First-principles data

GFN1-xTB (tight binding) gives InB3N4 in Cm (remark: doubtful: it relaxed to a cell whose proportions differ from the given one's by over 8%) a unit-cell volume (16 atoms) of 192.7 Å³. r²SCAN+U predicts that Na2Ti3Cl8 in C2/m has a unit cell volume (26 atoms) of 637.5 Å³. SevenNet-l3i5 (machine-learned potential) predicts that LaO2 in P4_2/mnm has a unit cell volume (6 atoms) of 98.52 Å³. PET-OMat-S+D3(BJ) (machine-learned potential) predicts that YInGa2N4 in I-4 has a conventional cell volume (Z = 2) of 223.3 Å³ and a volume per atom of 13.96 Å³. r²SCAN+rVV10 gives PtZrSe2S2 in R-3m a conventional cell volume (hexagonal axes, Z = 3) of 413.6 Å³ and a volume per atom of 22.98 Å³. DFT (r2SCAN) gives LiTlGeF6 in P312 a volume of the conventional unit cell (9 atoms) of 138.4 Å³ and a volume per atom of 15.37 Å³. DFT (PBEsol) gives SrBiO2Br in P21/m a unit cell volume of 225.6 Å³, a number of atoms in the cell of 10 and a volume per atom of 22.56 Å³. DFT (r2SCAN) gives RbCuSb2Te4 in Cmcm a unit cell volume (Z = 4) of 1058 Å³.